Task: estimate the HSE06 result for an As–C defect pair (As_Si–C_O) in α-quartz silica (space group P3₂21) (remark: As_Si–C_O(-3) has rearranged away from the named sites; the host may rearrange around As_Si–C_O(-3); As_Si–C_O(-3) may not be converged; As_Si–C_O can rearrange into a lower defect).
Answer: binding energy Eb for Fermi energy at the conduction band edge (energy cost of separating the pair) -0.70 eV

Q: What does HSE06 give for a N–Zn defect pair (N_O–Zn_Al) in α-alumina (space group R3̄c) (remark: the host may rearrange around N_O–Zn_Al(+3))?
A: The binding energy Eb for N_O³⁺ + Zn_Al⁰ ⇌ (N_O-Zn_Al)³⁺ (energy cost of separating the pair) is 2.08 eV.

Task: estimate the HSE06 result for an Al–Hf defect pair (Al_Si–Hf_Si) in beta-silicon nitride.
Answer: binding energy Eb for Fermi energy at the valence band edge (energy cost of separating the pair) 0.08 eV, binding energy Eb for Fermi energy at mid-gap (energy cost of separating the pair) -0.03 eV and binding energy Eb for neutral defects (energy cost of separating the pair) 0.08 eV

Q: What does HSE06 give for a Nb–Zr defect pair (Nb_Hf–Zr_Hf) in monoclinic hafnium oxide?
A: The binding energy Eb for Nb_Hf¹⁺ + Zr_Hf⁰ ⇌ (Nb_Hf-Zr_Hf)¹⁺ (energy cost of separating the pair) is 0.01 eV, the binding energy Eb for Nb_Hf⁰ + Zr_Hf⁰ ⇌ (Nb_Hf-Zr_Hf)⁰ (energy cost of separating the pair) is 0.01 eV and the binding energy Eb for Nb_Hf¹⁻ + Zr_Hf⁰ ⇌ (Nb_Hf-Zr_Hf)¹⁻ (energy cost of separating the pair) is 0.03 eV.

Q: What does HSE06 give for a Ca–Si defect pair (Ca_Al–Si_Al) in aluminum nitride?
A: The binding energy Eb for Fermi energy at the valence band edge (energy cost of separating the pair) is -0.08 eV, the binding energy Eb for Fermi energy at mid-gap (energy cost of separating the pair) is 0.69 eV, the binding energy Eb for Fermi energy at the conduction band edge (energy cost of separating the pair) is 0.57 eV and the binding energy Eb for neutral defects (energy cost of separating the pair) is 5.26 eV.

Q: What does HSE06 give for a Mg–N defect pair (Mg_Ga–N_P) in gallium phosphide?
A: The binding energy Eb for Mg_Ga¹⁻ + N_P⁰ ⇌ (Mg_Ga-N_P)¹⁻ (energy cost of separating the pair) is 0.77 eV.

Q: What does PBE0 give for an Al–H defect pair (Al_Ge–Hᵢ) in α-quartz germanium dioxide?
A: The binding energy Eb for Al_Ge⁰ + Hᵢ¹⁺ ⇌ (Al_Ge-Hᵢ)¹⁺ (energy cost of separating the pair) is 0.44 eV and the binding energy Eb for Al_Ge¹⁻ + Hᵢ¹⁺ ⇌ (Al_Ge-Hᵢ)⁰ (energy cost of separating the pair) is 1.29 eV.

Task: estimate the HSE06 result for Si on In's site next to Sn on In's site in CuAu-I ordered InGaAs2 (space group P-4m2) (an ordered alloy).
Answer: binding energy Eb for Fermi energy at the valence band edge (energy cost of separating the pair) -0.26 eV, binding energy Eb for Fermi energy at mid-gap (energy cost of separating the pair) -0.26 eV, binding energy Eb for Fermi energy at the conduction band edge (energy cost of separating the pair) -0.26 eV and binding energy Eb for neutral defects (energy cost of separating the pair) -0.26 eV

Q: What does HSE06 give for a Ca–Sr defect pair (Ca_Zr–Sr_Zr) in monoclinic zirconia (space group P2₁/c) (remark: the host may rearrange around Ca_Zr–Sr_Zr(-2); the host may rearrange around Sr_Zr(0))?
A: The binding energy Eb for Ca_Zr²⁻ + Sr_Zr⁰ ⇌ (Ca_Zr-Sr_Zr)²⁻ (energy cost of separating the pair) is 0.98 eV.

Q: What does HSE06 give for a vacancy–H defect pair (Va_S–Hᵢ) in molybdenite (molybdenum disulfide) (space group P6₃/mmc)?
A: The binding energy Eb for Fermi energy at the valence band edge (energy cost of separating the pair) is 1.23 eV, the binding energy Eb for Fermi energy at mid-gap (energy cost of separating the pair) is 1.86 eV, the binding energy Eb for Fermi energy at the conduction band edge (energy cost of separating the pair) is 1.88 eV and the binding energy Eb for neutral defects (energy cost of separating the pair) is 2.04 eV.

Task: estimate the HSE06 result for a Cl–N defect pair (Cl_C–N_C) in 4H-silicon carbide (space group P6₃mc).
Answer: binding energy Eb for Fermi energy at mid-gap (energy cost of separating the pair) -0.77 eV, binding energy Eb for Fermi energy at the conduction band edge (energy cost of separating the pair) 0.64 eV and binding energy Eb for neutral defects (energy cost of separating the pair) 0.89 eV

Task: estimate the PBE0 result for an Al–In defect pair (Al_Sn–In_Sn) in rutile tin dioxide (space group P4₂/mnm) (remark: Al_Sn–In_Sn(+2) can rearrange into a lower defect; the host may rearrange around Al_Sn–In_Sn(+2)).
Answer: binding energy Eb for Al_Sn¹⁺ + In_Sn¹⁺ ⇌ (Al_Sn-In_Sn)²⁺ (energy cost of separating the pair) 0.84 eV

Q: What does HSE06 give for a Fe–Li defect pair (Fe_Ga–Liᵢ) in gallium nitride?
A: The binding energy Eb for Fermi energy at the valence band edge (energy cost of separating the pair) is 0.04 eV, the binding energy Eb for Fermi energy at mid-gap (energy cost of separating the pair) is 0.04 eV, the binding energy Eb for Fermi energy at the conduction band edge (energy cost of separating the pair) is 0.79 eV and the binding energy Eb for neutral defects (energy cost of separating the pair) is 1.24 eV.

Q: What does HSE06 give for a Li–Si defect pair (Li_Ga–Si_Ga) in beta-gallium oxide?
A: The binding energy Eb for Fermi level at the host's own trapped hole's level (energy cost of separating the pair) is -0.35 eV, the binding energy Eb for Fermi energy at mid-gap (energy cost of separating the pair) is 0.97 eV, the binding energy Eb for Fermi energy at the conduction band edge (energy cost of separating the pair) is 0.97 eV and the binding energy Eb for neutral defects (energy cost of separating the pair) is 3.53 eV.

Task: estimate the HSE06 result for an Al–vacancy defect pair (Al_Zn–Va_Ga) in IGZO (space group P2/m) (long-range-ordered alloy) (remark: the host may rearrange around Al_Zn–v_Ga(+1); Al_Zn–v_Ga can rearrange into a lower defect; the host may rearrange around v_Ga(0); v_Ga can rearrange into a lower defect).
Answer: binding energy Eb for Al_Zn¹⁺ + Va_Ga⁰ ⇌ (Al_Zn-Va_Ga)¹⁺ (energy cost of separating the pair) 0.73 eV

Task: estimate the HSE06 result for a Mg–vacancy defect pair (Mg_Zn–Va_Zn) in zinc oxide.
Answer: binding energy Eb for Mg_Zn⁰ + Va_Zn¹⁺ ⇌ (Mg_Zn-Va_Zn)¹⁺ (energy cost of separating the pair) -0.01 eV, binding energy Eb for Mg_Zn⁰ + Va_Zn⁰ ⇌ (Mg_Zn-Va_Zn)⁰ (energy cost of separating the pair) -0.01 eV, binding energy Eb for Mg_Zn⁰ + Va_Zn¹⁻ ⇌ (Mg_Zn-Va_Zn)¹⁻ (energy cost of separating the pair) -0.01 eV and binding energy Eb for Mg_Zn⁰ + Va_Zn²⁻ ⇌ (Mg_Zn-Va_Zn)²⁻ (energy cost of separating the pair) 0.00 eV

Task: estimate the r2SCAN result for a C–P defect pair (C_P–P_In) in indium phosphide.
Answer: binding energy Eb for C_P¹⁻ + P_In²⁺ ⇌ (C_P-P_In)¹⁺ (energy cost of separating the pair) 0.93 eV, binding energy Eb for C_P¹⁻ + P_In¹⁺ ⇌ (C_P-P_In)⁰ (energy cost of separating the pair) 0.66 eV and binding energy Eb for C_P¹⁻ + P_In⁰ ⇌ (C_P-P_In)¹⁻ (energy cost of separating the pair) 0.45 eV

Task: estimate the HSE06 result for a Ta–vacancy defect pair (Ta_W–Va_Se) in 2H-tungsten diselenide.
Answer: binding energy Eb for Ta_W¹⁻ + Va_Se⁰ ⇌ (Ta_W-Va_Se)¹⁻ (energy cost of separating the pair) 0.09 eV

Q: What does r2SCAN give for a C–P defect pair (C_Si–P_Ge) in zinc-blende Si₀.₅Ge₀.₅ (long-range-ordered alloy) (remark: C_Si–P_Ge(+1) can rearrange into a lower defect; C_Si(0) can rearrange into a lower defect)?
A: The binding energy Eb for C_Si⁰ + P_Ge¹⁺ ⇌ (C_Si-P_Ge)¹⁺ (energy cost of separating the pair) is -0.46 eV.

Q: What does PBE0 give for a Ga–Y defect pair (Ga_Hf–Y_Hf) in ordered Hf₀.₅Zr₀.₅O₂ (space group Pc) (long-range-ordered alloy) (remark: the host may rearrange around Ga_Hf–Y_Hf(0))?
A: The binding energy Eb for Ga_Hf⁰ + Y_Hf⁰ ⇌ (Ga_Hf-Y_Hf)⁰ (energy cost of separating the pair) is 0.60 eV.

Q: What does r2SCAN give for a Na–F defect pair (Na_Ca–Fᵢ) in calcium fluoride (space group Fm3̄m) (remark: the host may rearrange around F_i(+1))?
A: The binding energy Eb for Na_Ca⁰ + Fᵢ¹⁺ ⇌ (Na_Ca-Fᵢ)¹⁺ (energy cost of separating the pair) is 0.52 eV.

Task: estimate the HSE06 result for a vacancy–Li defect pair (Va_Si–Liᵢ) in silicon.
Answer: binding energy Eb for Fermi energy at the valence band edge (energy cost of separating the pair) 0.26 eV

Q: What does HSE06 give for a Ga–Ti defect pair (Ga_In–Ti_In) in cubic indium oxide?
A: The binding energy Eb for Fermi level at the host's own trapped hole's level (energy cost of separating the pair) is 0.14 eV, the binding energy Eb for Fermi energy at mid-gap (energy cost of separating the pair) is 0.00 eV, the binding energy Eb for Fermi energy at the conduction band edge (energy cost of separating the pair) is 0.00 eV and the binding energy Eb for neutral defects (energy cost of separating the pair) is 0.00 eV.

Q: What does HSE06 give for a Ga–Si defect pair (Ga_Ge–Si_Ge) in germanium?
A: The binding energy Eb for Fermi energy at the valence band edge (energy cost of separating the pair) is -0.02 eV, the binding energy Eb for Fermi energy at mid-gap (energy cost of separating the pair) is -0.02 eV, the binding energy Eb for Fermi energy at the conduction band edge (energy cost of separating the pair) is -0.02 eV and the binding energy Eb for neutral defects (energy cost of separating the pair) is -0.02 eV.